Calculated properties

With HSE06, we obtain for a pair made of hydrogen at an interstitial site and carbon at the arsenic position in ZB gallium monoarsenide an E_bind for C_{As} (q = -1) + H_{i} (q = +1) → (C_{As}–H_{i}) (q = 0) (isolated defects minus complex) of 1.42 eV.